DFT results

According to r2SCAN+U, CoI$_{2}$O$_{9}$ [P$\bar{3}$c1] has a cell volume of 256.8 Å³, a number of formula units Z of 2 and a volume per atom of 10.70 Å³.

At the r2SCAN level, MgAgP [P63/mmc] shows a cell volume of 108.5 Å³ and a number of atoms in the cell of 6.

According to r2SCAN, rock-salt mercury telluride has a cell volume (Z = 4) of 225.9 Å³ and a volume per atom of 28.23 Å³.

According to r2SCAN+U, CsCe2Cl6 [C2] has a cell volume (Z = 4) of 1305 Å³.